[r2SCAN+rVV10 with HSE06 band edges] KDyS2 (R-3m), K on Dy's site (remark: further charges may be stable): number of unpaired spins in the -1 charge state (4f electrons not counted) = 1, number of unpaired spins in the -2 charge state (4f electrons not counted) = 0.00
[r2SCAN+rVV10 with HSE06 band edges] AuPS4 (P-1, #2), Ho_Au defect, 1h site at (0.5, 0.5, 0.5): number of unpaired spins in the +1 charge state (4f electrons not counted) = 1, number of unpaired spins in the 0 charge state (4f electrons not counted) = 0.00, number of unpaired spins in the -2 charge state (4f electrons not counted) = 0.00
[r2SCAN with HSE06 band edges] H-LaBO3 (P21/m), Tm on La's site (remark: further charges may be stable): number of unpaired spins in the +1 charge state (4f electrons not counted) = 1, number of unpaired spins in the 0 charge state (4f electrons not counted) = 0.00, number of unpaired spins in the -2 charge state (4f electrons not counted) = 0.00
[r2SCAN with HSE06 band edges] CuDy3GeSe7 (P6_3, #173), Mg_Dy defect (remark: further charges may be stable): number of unpaired spins in the 0 charge state (4f electrons not counted) = 1, number of unpaired spins in the -1 charge state (4f electrons not counted) = 0.00
[r2SCAN with HSE06 band edges] Ba5Si2N6 (P212121), Tb on Ba's site, site 4a at 0.17 0.74 0.23 (remark: further charges may be stable): number of unpaired spins in the +1 charge state (4f electrons not counted) = 0.00, number of unpaired spins in the 0 charge state (4f electrons not counted) = 1
[r2SCAN with HSE06 band edges] α-Zn2V2O7 (C2/c), Pm on Zn's site (remark: further charges may be stable): number of unpaired spins in the +1 charge state (4f electrons not counted) = 0.00, number of unpaired spins in the 0 charge state (4f electrons not counted) = 1
[r2SCAN with HSE06 band edges] Ti2Nd2O5S2 (I4/mmm, #139), Zr_Nd defect (remark: further charges may be stable): number of unpaired spins in the +1 charge state (4f electrons not counted) = 0.00, number of unpaired spins in the 0 charge state (4f electrons not counted) = 1